Computed values

## monoclinic Sn₃Ge₆Se₄S₂Te₃ (Cm, monoclinic)
PET-OMAD-S (machine-learned potential) results
unit cell volume: 874.0 Å³
number of formula units Z: 2

## trigonal W₂Ta₂Se₅Te₃ (P3m1, trigonal)
PBE+D3(BJ) results
unit cell volume (12 atoms): 264.4 Å³

## monoclinic Mn₂Mg₃N₄ (C2/m, monoclinic)
r²SCAN results
volume of the unit cell (18 atoms): 191.0 Å³

## monoclinic Tl₃La₃SeS₂Te₃ (Cm, monoclinic)
r²SCAN results
volume of the unit cell (24 atoms): 823.8 Å³
volume per atom: 34.33 Å³

## tetragonal MnCs₂F₂I₄ (I4/mmm, tetragonal)
PBEsol results
volume of the unit cell (Z = 2): 657.4 Å³
volume per atom: 36.52 Å³

## monoclinic SnHfSr₂O₆ (C2/m, monoclinic)
PBE results
unit cell volume: 276.4 Å³
number of formula units Z: 2

## cubic Al₃SmPb₂O₈ (Pn3̄m, cubic)
r²SCAN results
unit cell volume (Z = 4): 859.0 Å³
volume per atom: 15.34 Å³

## monoclinic CoTl₃Cl₆ (P2₁/c, monoclinic)
r2SCAN+U results
unit cell volume: 544.0 Å³
number of atoms in the cell: 20

## rhombohedral CsGeF₃ (R3c, rhombohedral)
SevenNet-0 (machine-learned potential) results
unit cell volume (hexagonal axes, 30 atoms): 692.3 Å³
volume per atom: 23.08 Å³

## trigonal Pd₂NbP₂ (P3̄m1, trigonal)
PET-OMat-S (machine-learned potential) results
volume of the conventional unit cell: 79.95 Å³
number of atoms in the cell: 5

## cubic WNb (Pm3̄m, cubic)
revPBE results
unit cell volume (2 atoms): 34.50 Å³

## rock-salt ScAs (Fm-3m)
PBEsol results
unit cell volume (Z = 4): 158.3 Å³

## tetragonal ZnZr₂ (I4/mmm, tetragonal)
PBEsol results
unit cell volume (Z = 2): 118.1 Å³

## rhombohedral Mn₂Br₃Cl₃ (R3, rhombohedral)
r2SCAN+rVV10 results
unit cell volume (hexagonal axes): 602.9 Å³
number of atoms in the cell: 24
volume per atom: 25.12 Å³

## YSn (P21/m)
HSE06 results
unit cell volume: 109.4 Å³
number of atoms in the cell: 4

## CoAl (P213)
EAM (force field) results
cell volume (Z = 4): 111.7 Å³

## hexagonal MoVS₂Se₂ (P6̄m2, hexagonal)
rVV10 results
cell volume (Z = 1): 117.3 Å³

## cubic MgSr (Pm3̄m, cubic)
MACE-MPA-0 (machine-learned potential) results
conventional cell volume (Z = 1): 73.31 Å³

## tetragonal CdRbClF₂ (P4mm, tetragonal)
r²SCAN results
conventional cell volume: 113.2 Å³
number of formula units Z: 1

## Ti2PBi (P63/mmc)
r²SCAN results
volume of the conventional unit cell: 150.4 Å³
number of formula units Z: 2

## monoclinic Sn₂SiGe₂ (C2/m, monoclinic)
PET-OMAD-S (machine-learned potential) results
conventional cell volume: 216.4 Å³
number of atoms in the cell: 10

## orthorhombic InCs₂Cl₄ (Cmmm, orthorhombic)
r2SCAN+rVV10 results
volume of the unit cell: 1003 Å³
number of formula units Z: 4

## LaPd2 (P6/mmm)
PBE results
cell volume V: 68.79 Å³
number of atoms in the cell: 3

## rhombohedral AlTlPAs (R3m, rhombohedral)
LC-ωPBE results
volume of the conventional unit cell (hexagonal axes): 570.1 Å³
number of formula units Z: 6